Computed values

r2SCAN+SOC gives ThFe5 (space group P6/mmm) an orbital moments (spins along c, Th) of -0.050 μB.